Computed values

cubic Laves phase LaAl2 in Fd-3m | r²SCAN | density 4.78 g/cm³ | energy above competing phases -65 meV/atom | cohesive energy 4.25 eV/atom | states at Fermi level 0.61 per eV per atom; vs lab value: density 4.74 g/cm³ (X-ray density)
trigonal Hf2N2Se in P-3m1 | r²SCAN | density 10.31 g/cm³ | energy above competing phases 14 meV/atom | cohesive energy 6.88 eV/atom
cubic Cs16Ag7BiIn8Cl48 in Fm-3m | r²SCAN | density 4.00 g/cm³ | energy above competing phases 30 meV/atom | cohesive energy 3.10 eV/atom | states at Fermi level 0.05 per eV per atom
tetragonal iron hemiboride | r²SCAN | density 7.413 g/cm³ | mean distance to the nearest neighbour 2.154 Å | lattice constant a 5.090 Å | lattice constant c 4.236 Å | mean distance from the Fe site to its 15 nearest neighbours 2.503 Å; vs lab value: density 7.32 g/cm³ (tetragonal), a = 5.078, c = 4.249 Å (tetragonal)
hexagonal aluminium nitride in P63/mmc | r²SCAN | density 4.05 g/cm³ | energy above competing phases 341 meV/atom | cohesive energy 5.48 eV/atom; vs lab value: AlN (P63mc): cohesive energy 5.76 eV per atom (heats of formation); AlN (wurtzite, P63mc): density 3.3 g/cm³ (298 K)
amorphous Hf60Sc30Al10 oxynitride with 31% N | r2SCAN+rVV10 (remark: a learned potential made the glass) | density 7.66 g/cm³
orthorhombic BiInTe in Pnma | r2SCAN+rVV10 | density 7.14 g/cm³ | energy above competing phases 25 meV/atom | cohesive energy 2.85 eV/atom
FePtCuNi2 in Cm, R3m order with 40% unlike pairs | PBEsol | density 11.98 g/cm³ | mean distance to the nearest neighbour 2.485 Å
trigonal thallous telluride in P-3m1 | r2SCAN+rVV10 | density 8.60 g/cm³ | energy above competing phases 27 meV/atom | cohesive energy 2.72 eV/atom; vs lab value: Tl2Te (C2/c): cohesive energy 2.22 eV per atom (heats of formation)
trigonal Fe6Ta4O19 in P-31m | r²SCAN | density 5.31 g/cm³ | cohesive energy 6.12 eV/atom
kesterite Ag2ZnSiSe4 | r²SCAN | density 5.38 g/cm³ | energy above competing phases 5 meV/atom | cohesive energy 3.22 eV/atom
triclinic SnVO2 in P-1 | r2SCAN+U+rVV10 | density 5.47 g/cm³ | energy above competing phases 94 meV/atom
triclinic NbIn31Sn15SbTe16 in P1 | r2SCAN+rVV10 | density 5.51 g/cm³ | energy above competing phases 63 meV/atom | cohesive energy 3.04 eV/atom | states at Fermi level 0.02 per eV per atom
Co2Ga2Ge in P-3m1 | r²SCAN | density 8.25 g/cm³ | energy above competing phases 18 meV/atom | cohesive energy 3.93 eV/atom | states at Fermi level 0.61 per eV per atom
CuAu-type copper thiogallate | r²SCAN | density 4.42 g/cm³ | energy above competing phases 10 meV/atom | cohesive energy 3.85 eV/atom; vs lab value: CuGaS2 (gallite, I-42d): density 4.4 g/cm³ (calculated from lattice constants, X-ray cell)
SrHfO3 in Pnma | r2SCAN+rVV10 | density 7.71 g/cm³ | energy above competing phases -51 meV/atom | cohesive energy 7.16 eV/atom; vs lab value: density 7.6 g/cm³ (orthorhombic perovskite)